Computed values

formula, space group, method, result
Fe2(O2)F5, "Imma, no. 74", r2SCAN+U, 44 component of the elastic stiffness tensor in Voigt notation 21.2 GPa; 55 component of the elastic stiffness tensor in Voigt notation 19.8 GPa; 66 component of the elastic stiffness tensor in Voigt notation 38.8 GPa
Fe2(PO4)Cl, "C2/c, no. 15", r2SCAN+U, 44 component of the elastic stiffness tensor in Voigt notation 34.4 GPa; 55 component of the elastic stiffness tensor in Voigt notation 35.9 GPa; 66 component of the elastic stiffness tensor in Voigt notation 19.8 GPa; 15 component of the elastic stiffness tensor in Voigt notation -3.0 GPa; 25 component of the elastic stiffness tensor in Voigt notation -18.0 GPa; 35 component of the elastic stiffness tensor in Voigt notation -6.2 GPa